With GGA-PBE, we obtain for MoFeGe in Pnma a cell volume of 162.8 Å³ and a number of formula units Z of 4. Calculations on the W-Ni-Pt compound W3Ni4Pt2 in C2/m, no. 12 with r²SCAN yield a cell volume (18 atoms) of 238.1 Å³. Calculations on ordered PdPtSe0.5S0.5Te in P3m1, no. 156 with GGA-PBE yield a cell volume of 161.4 Å³ and a number of atoms in the cell of 8. With GGA-PBE, we obtain for TaReB in Cmcm a cell volume (Z = 4) of 150.7 Å³. Calculations on c-HfO2 with r²SCAN yield a cell volume (Z = 4) of 128.8 Å³. With BEEF-vdW, we obtain for ordered Mg0.5Cd0.5Se in I-42d, no. 122 a cell volume (16 atoms) of 460.1 Å³ and a volume per atom of 28.76 Å³. Calculations on UB2O6 in C2, no. 5 with MACE-MPA-0+D3(BJ) (machine-learned potential) yield a cell volume of 240.9 Å³, a number of formula units Z of 2 and a volume per atom of 13.38 Å³. Calculations on cesium potassium chloride (Cs2KCl) in R-3m, no. 166 with GGA-PBE yield a cell volume (hexagonal axes, Z = 3) of 828.7 Å³. Calculations on barium palladium sulfide (BaPdS2) in Cmcm, no. 63 with HSE06+D3 yield a cell volume (Z = 4) of 388.8 Å³. With PET-MAD-S 1.6 (machine-learned potential), we obtain for Nb2Si2CN in P4mm, no. 99 a cell volume (6 atoms) of 69.53 Å³. Calculations on Sc4Ru2GaSn in R-3m with r²SCAN yield a cell volume (hexagonal axes, 24 atoms) of 436.8 Å³ and a volume per atom of 18.20 Å³. With DFT-LDA, we obtain for ZnCdSSe in Pmm2, no. 25 a cell volume of 91.68 Å³ and a number of formula units Z of 1.